First-principles data

α-cesium chloride; r2SCAN; unit cell volume (Z = 1) 70.98 Å³
Hg₂MgS₃ [Cmc2₁]; PET-OMat-S (machine-learned potential); unit cell volume 614.1 Å³; number of formula units Z 4
Cs₂TeAt₄I₂ [I4/mmm]; r2SCAN+rVV10; unit cell volume 833.8 Å³; number of atoms in the cell 18
Ga₂BN₃ [Imm2]; GAM; unit cell volume (Z = 2) 117.5 Å³
AlInS2 [R-3m]; MACE-MPA-0 (machine-learned potential); unit cell volume (hexagonal axes, 12 atoms) 254.5 Å³; volume per atom 21.20 Å³
C₃₈H₂₂ [P2₁/c]; r2SCAN+D4; unit cell volume (Z = 2) 1236 Å³; volume per atom 10.30 Å³
Ti4Si3Ge [P2/m]; PBE; unit cell volume 120.6 Å³; number of formula units Z 1
LiBa2AgSe2F2 [P-4m2]; HSE06; unit cell volume (Z = 1) 177.5 Å³; volume per atom 22.19 Å³